DFT results

Calculations on Zn2SnGeO6 (R3) with MACE-MPA-0+D3(BJ) (machine-learned potential) yield a volume of the unit cell (hexagonal axes) of 326.8 Å³ and a number of atoms in the cell of 30.

Calculations on Sc₂S₃ (R3̄) with MACE-MPA-0 (machine-learned potential) yield a volume of the unit cell (hexagonal axes) of 654.4 Å³ and a number of formula units Z of 6.

Calculations on FeWSi2 (Amm2) with MACE-MPA-0 (machine-learned potential) yield a volume of the unit cell (Z = 2) of 104.0 Å³.

Calculations on KRbSe₅ (Cm) with GGA-PBEsol yield a volume of the unit cell (Z = 2) of 402.8 Å³.

With r2SCAN+rVV10, we obtain for C₁₁H₁₇NO₃S (P1̄) a volume of the unit cell of 570.9 Å³ and a number of formula units Z of 2.

Calculations on ZnEuSiSe₄ (Ama2) with PET-OMat-S (machine-learned potential) yield a volume of the unit cell (Z = 4) of 743.3 Å³ and a volume per atom of 26.55 Å³.

Calculations on ZnCu₂SiO₄ (I4̄2d) with HSE yield a volume of the unit cell (Z = 4) of 420.5 Å³ and a volume per atom of 13.14 Å³.

With MACE-MPA-0 (machine-learned potential), we obtain for hcp Ag (P63/mmc) a volume of the unit cell (2 atoms) of 36.05 Å³.